{"compound": "AgAlP2Se6", "space_group": "C2", "method": "HSEsol", "magnetic moment [μB/formula unit]": 0.00}
{"compound": "RhFe", "space_group": "Cmmm", "method": "DFT (PBEsol)", "remark": "another spin order may be lower", "total magnetic moment [μB/formula unit]": 3.40}
{"compound": "Y5Ru2O12", "space_group": "C2/m", "method": "r2SCAN meta-GGA", "remark": "other calculations of this phase find no net moment", "total magnetization [μB per formula unit]": 5.00}
{"compound": "CsAuCl3", "space_group": "C2/m", "method": "r2SCAN+rVV10", "net moment per formula unit [μB]": 0.00}
{"compound": "CsCl-type iron monoaluminide", "method": "DFT (PBE)", "remark": "other calculations of this phase find no net moment", "total spin moment [μB/formula unit]": 0.70}
{"compound": "FePd", "space_group": "Pmmm", "method": "r2SCAN meta-GGA", "net magnetic moment [μB per formula unit]": 3.4}
{"compound": "CoPd5", "space_group": "R32", "method": "DFT (PBEsol)", "total magnetization [μB per formula unit]": 3.84}
{"compound": "Zn2BiSb3", "space_group": "P41", "method": "r2SCAN+rVV10", "total spin moment [μB per formula unit]": 0.00}
{"compound": "RhPt", "space_group": "P2/m", "method": "DFT (PBEsol)", "magnetic moment [μB per formula unit]": 0.00}
{"compound": "rock-salt LaN", "space_group": "Fm-3m", "method": "r2SCAN+rVV10", "magnetic moment per formula unit [μB]": 0.00}
{"compound": "cerium tritelluride (CeTe3)", "space_group": "Cmcm", "method": "PBE+D3", "remark": "in its own antiferromagnetic order", "net moment per formula unit [μB]": 0.00}
{"compound": "Sm2ScTaO7", "space_group": "Imma", "method": "HSE06 hybrid DFT", "remark": "4f moments left out", "total spin moment [μB/formula unit]": 0.00}
{"compound": "CuIn3P2Te2", "space_group": "P-4m2", "method": "r2SCAN meta-GGA", "total spin moment per formula unit [μB]": 0.00}
{"compound": "Mg2SeS", "space_group": "R-3m", "method": "r2SCAN meta-GGA", "total magnetic moment per formula unit [μB]": 0.00}
{"compound": "dirhodium trioxide (Rh2O3)", "space_group": "Pbca", "method": "r2SCAN meta-GGA", "total magnetization [μB per formula unit]": 0.00}
{"compound": "BaSr3Mn4O12", "space_group": "P-6m2", "method": "r2SCAN meta-GGA", "net moment per formula unit [μB]": 0.00}